{"formula": "Ag2CdGeSe4", "sg": "I-4, no. 82", "xc": "PBEsol", "conventional cell volume [Å³]": 411.2, "number of atoms in the cell": 16}
{"formula": "TiSnGe2O8", "sg": "Immm, no. 71", "xc": "HSE06", "volume of the unit cell (Z = 2) [Å³]": 245.7, "volume per atom [Å³]": 10.24}
{"formula": "EuPo (europium polonide)", "sg": "Fm-3m, no. 225", "xc": "r2SCAN+rVV10", "cell volume V (Z = 4) [Å³]": 296.7}
{"formula": "Rh2H3", "sg": "P-4m2, no. 115", "xc": "r2SCAN", "unit cell volume [Å³]": 37.80, "number of formula units Z": 1, "volume per atom [Å³]": 7.560}
{"formula": "C6H12N2O4", "sg": "P-1, no. 2", "xc": "rVV10", "volume of the unit cell (Z = 1) [Å³]": 193.2}
{"formula": "D022 titanium trialuminide", "xc": "PET-OMATPES (a learned potential that was trained on r2SCAN), at its own relaxed structure and not DFT's", "unit cell volume [Å³]": 125.2, "number of atoms in the cell": 8}
{"formula": "Sc2SbS", "sg": "R-3m", "xc": "AM05", "conventional cell volume (hexagonal axes) [Å³]": 245.9, "number of formula units Z": 3, "volume per atom [Å³]": 20.49}
{"formula": "TaW2ZrSe6S2", "sg": "Pm", "xc": "r2SCAN+D3(BJ)", "conventional cell volume (12 atoms) [Å³]": 256.2, "volume per atom [Å³]": 21.35}
{"formula": "NaHO", "sg": "P4/nmm, no. 129", "xc": "HSE06+D3", "volume of the unit cell (6 atoms) [Å³]": 62.96, "volume per atom [Å³]": 10.49}
{"formula": "WNiCuAl", "sg": "F-43m", "xc": "r2SCAN", "unit cell volume (Z = 4) [Å³]": 207.3}
{"formula": "TiSnPtSe6", "sg": "R3, no. 146", "xc": "rev-vdW-DF2", "cell volume V (hexagonal axes, 27 atoms) [Å³]": 637.1}
{"formula": "ordered AgCl0.5I0.25Br0.25", "sg": "Fmm2, no. 42", "xc": "r2SCAN", "cell volume V [Å³]": 947.9, "number of atoms in the cell": 32}
{"formula": "alpha-scandium", "xc": "r2SCANh", "volume of the conventional unit cell (2 atoms) [Å³]": 50.02}
{"formula": "C6H4N2O4", "sg": "P2_1/c, no. 14", "xc": "HSE06+D3", "cell volume V [Å³]": 332.1, "number of formula units Z": 2}
{"formula": "Ca4P2O", "sg": "I4/mmm, no. 139", "xc": "PBEsol", "unit-cell volume [Å³]": 296.5, "number of atoms in the cell": 14, "volume per atom [Å³]": 21.18}
{"formula": "CoB (cobalt monoboride)", "sg": "P6_3/mmc, no. 194", "xc": "r2SCAN+rVV10", "volume of the conventional unit cell [Å³]": 31.84, "number of formula units Z": 2, "volume per atom [Å³]": 7.960}
{"formula": "CaCr3O(PO4)3", "sg": "P2_1/m, no. 11", "xc": "HSE06", "volume of the conventional unit cell [Å³]": 468.4, "number of atoms in the cell": 40}
{"formula": "face-centered cubic platinum", "xc": "GFN1-xTB (tight binding)", "volume of the conventional unit cell [Å³]": 69.21, "number of atoms in the cell": 4, "volume per atom [Å³]": 17.30}
{"formula": "PbSrTi2O6", "sg": "P4/mmm, no. 123", "xc": "PBE", "cell volume V (Z = 1) [Å³]": 123.7, "volume per atom [Å³]": 12.37}
{"formula": "La2CoIr", "sg": "Amm2, no. 38", "xc": "r2SCAN", "unit cell volume [Å³]": 194.2, "number of formula units Z": 2}
{"formula": "Ti2Ru", "sg": "Cmcm, no. 63", "xc": "PBEsol", "volume of the unit cell [Å³]": 177.5, "number of formula units Z": 4, "volume per atom [Å³]": 14.79}
{"formula": "SrFe2Se4", "sg": "I4/m, no. 87", "xc": "r2SCAN", "volume of the conventional unit cell (Z = 2) [Å³]": 347.0}
{"formula": "TiPt3Au2", "sg": "Cmmm, no. 65", "xc": "BEEF-vdW", "unit-cell volume (12 atoms) [Å³]": 198.5, "volume per atom [Å³]": 16.55}
{"formula": "GaOF", "sg": "Pmn2_1, no. 31", "xc": "rev-vdW-DF2", "unit cell volume [Å³]": 64.80, "number of formula units Z": 2}